We ran GFN1-xTB (tight binding) on PbSiGe6 [I-4] (+2% biaxial strain in the (001) plane) and found that its average DOS within approximately ±0.2 eV of the Fermi level is 0.036 states/eV per atom, its E_strain is 5.680 meV per atom and its average in-plane stress (tensile positive) is 1.724 GPa.

When IrO5Ti2(001) [C2/m] (thickness t = 9.7 Å) is calculated with DFT (PBEsol), the average DOS within approximately ±0.2 eV of the Fermi level is 0.465 states/eV per atom, the spin polarization P close to the Fermi level is 93.01 % and the highest spin magnetic moment among all atomic sites is 0.484 μB.